First-principles data

crystal & space group & method & shear modulus [GPa] & Young's modulus [GPa] & Poisson ratio & density [g/cm³] & hydrostatic bulk modulus [GPa] & universal anisotropy index \\
\hline
ScZr12In3 & P4/mmm & r2SCAN & 48.3 & 124 & 0.28 & 6.81 & 94.3 & 0.72 \\
Mg2MnTeO6 & R3 & r2SCAN+U & 70.4 & 183 & 0.30 & 4.93 & 149 & 0.31 \\
La5GeTe4 & I4/m & r2SCAN+rVV10 & 31.0 & 79.3 & 0.28 & 6.39 & 59.6 & 2.5 \\
ilmenite-type CuVO3 & R-3 & r2SCAN & 37.9 & 106 & 0.40 & 5.47 & 163 & 5.5 \\